{"compound": "Sr₃MgIrO₆", "space_group": "R3̄c", "method": "r2SCAN meta-GGA", "magnetisation [T]": 0.078}
{"compound": "InCrSeF2", "space_group": "P4/mmm", "method": "r2SCAN meta-GGA", "magnetisation [T]": 0.49, "spin polarisation at Fermi level [%]": 52}